First-principles data

Task: estimate the DFT (r2SCAN) result for Fe7Al [I4/mmm] (remark: the crystal is unstable).
Answer: energy given off on taking up solid Al 0.93 eV per Al atom

Task: estimate the DFT (r2SCAN) result for nickel beryllide (NiBe) [Pm-3m].
Answer: energy given off on taking up solid Al 0.56 eV per Al atom and mass that the first step takes up as Al 31.9 %